Computed values

sodium magnesium phosphate (I-4, #82) was studied in r2SCAN, where its mass density equals 2.45 g/cm³, its decomposition energy (negative if stable) equals 81 meV atom⁻¹ and its cohesive energy equals 5.13 eV/atom.
Ba3Fe3O7 (P4/mmm) was studied in r2SCAN+U, where its mass density equals 5.48 g/cm³.
LiCoAlH₅ (P4/nmm, #129) was studied in r2SCAN, where its mass density equals 2.93 g/cm³ and its cohesive energy equals 2.93 eV/atom.
ZrBrCl (P-6m2, #187) was studied in vdW-DF-cx, where its mass density equals 5.00 g/cm³ and its decomposition energy (negative if stable) equals 10 meV atom⁻¹.
LiEuSb (P6₃/mmc, #194) was studied in r2SCAN, where its mass density equals 5.88 g/cm³, its decomposition energy (negative if stable) equals 12 meV atom⁻¹, its cohesive energy equals 3.20 eV/atom and its DOS(E_F) equals 0.14 per eV per atom.
CsAgSe (P6₃/mmc, #194) was studied in PBE, where its mass density equals 5.27 g/cm³, its decomposition energy (negative if stable) equals 13 meV atom⁻¹ and its cohesive energy equals 2.65 eV/atom.
titanium trichloride (P-31c, #163) was studied in r2SCAN+rVV10, where its mass density equals 2.73 g/cm³, its decomposition energy (negative if stable) equals -79 meV atom⁻¹ and its cohesive energy equals 4.20 eV/atom. Experiment gives TiCl3 (hexagonal) a density of 2.64 g/cm³ (298 K). Experiment gives TiCl3 (phase not stated) a cohesive energy of 3.93 eV per atom (heats of formation).
InOF (R-3m) was studied in r2SCAN+rVV10, where its mass density equals 6.43 g/cm³ and its cohesive energy equals 4.35 eV/atom. Measurements on InOF (Fddd) find a density of 6.6 g/cm³.
CsPaB₂O₆ (Pmn2₁, #31) was studied in r2SCAN, where its mass density equals 4.65 g/cm³, its decomposition energy (negative if stable) equals 7 meV atom⁻¹ and its cohesive energy equals 6.65 eV/atom.
Within LDA, RbMoO₃F (P2/m, #10) is found to have a mass density of 4.29 g/cm³.
LiLu(CN₂)₂ (C2/m, #12) was studied in r2SCAN, where its mass density equals 4.44 g/cm³, its decomposition energy (negative if stable) equals 7 meV atom⁻¹ and its cohesive energy equals 5.90 eV/atom.
Na2UF6 (Fddd) was studied in r2SCAN+U, where its mass density equals 4.11 g/cm³ and its decomposition energy (negative if stable) equals 99 meV atom⁻¹. As measured, Na2UF6 (α, cubic fluorite, Fm-3m) has a density of 5.08 g/cm³ (X-ray diffraction).